Simulation summary

We ran G0W0 from r²SCAN (with r²SCAN's spin-orbit coupling added) on MgGa2SiN4 (space group I-42m) and found that its calculated least direct gap by G0W0 with spin-orbit coupling is 4.81 eV and its calculated excess of the least direct gap over the band gap by G0W0 with spin-orbit coupling is 0.20 eV. We ran r²SCAN on In2Al3As3P2 (space group R3m) (remark: without LO-TO splitting) and found that its highest zone-center phonon is 450 cm-1.